Calculated properties

[r2SCAN+U] Al2V4O9 (C2/c): unit cell volume = 576.6 Å³, number of formula units Z = 4, volume per atom = 9.610 Å³
[HSE12s+SOC] Hf₃S (R3̄c, #167): unit cell volume (hexagonal axes, 24 atoms) = 498.3 Å³, volume per atom = 20.76 Å³
[PET-OMAD-S (machine-learned potential)] L12 Pd3Au (Pm-3m): unit cell volume (Z = 1) = 60.49 Å³
[rev-vdW-DF2] NiBr₂ (P4₂/mnm, #136) (remark: doubtful): unit cell volume (Z = 2) = 130.9 Å³, volume per atom = 21.82 Å³
[hybrid DFT (HSE06)] LuY2O4I (C2/m): unit cell volume = 558.7 Å³, number of atoms in the cell = 32
[MS2] TaRu3 (Pm-3m): unit cell volume = 57.69 Å³, number of atoms in the cell = 4
[DFT (PBEsol)] BaSrRhGe (R3m, #160): unit cell volume (hexagonal axes) = 407.2 Å³, number of formula units Z = 3
[DFT (PBEsol)] Mg2ScTi2VN6 (P3m1): unit cell volume = 115.4 Å³, number of atoms in the cell = 12